Computed values

Crystal	Symmetry	Method	Phonon contribution to the basal-plane electrical resistivity at room temperature [micro-ohm cm]	c-axis electron-phonon resistivity at room temperature [micro-ohm cm]	λep	Average distance an electron travels between collisions at room temperature [nm]
PtIrScMg	P4mm	r2SCAN	14.48	7.152	0.098	27.92